sodium iodide (NaI) (space group #186)
functional: GGA-PBE
cell volume: 183.2 Å³
number of atoms in the cell: 4
volume per atom: 45.80 Å³